At the r2SCAN level, Nb3V2W2 (C2/m, #12) shows an atomic volume of 16.1 A^3/atom. At the rev-vdW-DF2 level, SrRhSn (P4/nmm, #129) shows an atomic volume of 26.3 A^3/atom. At the rev-vdW-DF2 level, TiSnPtSe6 (P3m1, #156) (uniaxial strain ε = +1% along [1-100]) shows an atomic volume of 23.1 A^3/atom. According to r2SCAN, Tb3P2S (Immm, #71) has an atomic volume of 22.5 A^3/atom.